Computed values

We ran DFT-r2SCAN on Cr4IrRhSi2 [P-4m2, no. 115] (remark: doubtful) and found that its volume of the unit cell (Z = 1) is 102.9 Å³ and its volume per atom is 12.86 Å³.
When Ir2VW [Imma, no. 74] is calculated with PET-OMat-S (machine-learned potential), the volume of the unit cell is 234.4 Å³, the number of formula units Z is 4 and the volume per atom is 14.65 Å³.
When BaBiLaO6Sr [P222, no. 16] is calculated with DFT-r2SCAN, the volume of the unit cell is 664.8 Å³, the number of atoms in the cell is 40 and the volume per atom is 16.62 Å³.
When N4Sc4Ti [I4/m, no. 87] is calculated with MACE-MPA-0 (machine-learned potential), the volume of the unit cell is 224.9 Å³, the number of atoms in the cell is 18 and the volume per atom is 12.49 Å³.
We ran DFT-r2SCAN on PdPt3Rh2 [P4/mmm, no. 123] and found that its volume of the unit cell is 88.50 Å³ and its number of formula units Z is 1.
When Ag4Au4SeS3 [Cm] is calculated with DFT-PBEsol, the volume of the unit cell is 535.7 Å³ and the number of formula units Z is 2.
We ran DFT-r2SCAN on HgSe2Sn4Te3 [R3m, no. 160] and found that its volume of the unit cell (hexagonal axes) is 884.7 Å³, its number of formula units Z is 3 and its volume per atom is 29.49 Å³.
We ran PET-OMat-S (machine-learned potential) on Al2NiRu [P4/mmm, no. 123] and found that its volume of the unit cell (4 atoms) is 51.46 Å³ and its volume per atom is 12.86 Å³.
We ran DFT-PBEsol on Zr3GaC [Pm-3m] and found that its volume of the unit cell is 88.77 Å³, its number of formula units Z is 1 and its volume per atom is 17.75 Å³.
When MoNbTa [P3m1, no. 156] is calculated with PET-OMat-S (machine-learned potential), the volume of the unit cell (3 atoms) is 52.10 Å³.
We ran DFT-HSE06 on Zr3N4 [Pnma] and found that its volume of the unit cell is 343.3 Å³ and its number of formula units Z is 4.
We ran DFT-r2SCAN on Al3Ca2Ge [Cm, no. 8] and found that its volume of the unit cell is 264.5 Å³ and its number of formula units Z is 2.
We ran DFT-PBEsol on C2TaZr [Pmmn, no. 59] and found that its volume of the unit cell (8 atoms) is 93.92 Å³ and its volume per atom is 11.74 Å³.
When C6In4Te5 [P-3m1, no. 164] is calculated with r2SCAN+rVV10, the volume of the unit cell is 357.6 Å³ and the number of atoms in the cell is 15.
When KTP-type AsFO4RbSc is calculated with DFT-r2SCAN, the volume of the unit cell is 1052 Å³, the number of atoms in the cell is 64 and the volume per atom is 16.43 Å³.
When ZrTiSi [P4/nmm] is calculated with PET-OMat-S (machine-learned potential), the volume of the unit cell (6 atoms) is 106.2 Å³.
We ran r2SCAN+rVV10 on Br2Y [I4/mmm, no. 139] and found that its volume of the unit cell (Z = 2) is 159.2 Å³.
When Co5FeGa6 [Immm, no. 71] is calculated with DFT-PBEsol, the volume of the unit cell is 279.2 Å³, the number of formula units Z is 2 and the volume per atom is 11.63 Å³.
When AlIr2SnZr2 [P-6m2, no. 187] is calculated with DFT-r2SCAN, the volume of the unit cell (6 atoms) is 106.5 Å³.
When B1 AsIn is calculated with DFT-r2SCAN, the volume of the unit cell (Z = 4) is 183.6 Å³.
When Cd5Se4Te [I4/mmm] is calculated with MACE-MPA-0 (machine-learned potential), the volume of the unit cell is 496.6 Å³ and the number of formula units Z is 2.
We ran DFT-r2SCAN on La3O7Pt2 [I4/mmm, no. 139] and found that its volume of the unit cell is 339.8 Å³ and its number of formula units Z is 2.
When alpha-NaS [P-62m, no. 189] is calculated with DFT (LDA), the volume of the unit cell (12 atoms) is 252.0 Å³ and the volume per atom is 21.00 Å³.
We ran DFT-r2SCAN on Al2MgS4 [Imma, no. 74] and found that its volume of the unit cell is 649.0 Å³ and its number of formula units Z is 4.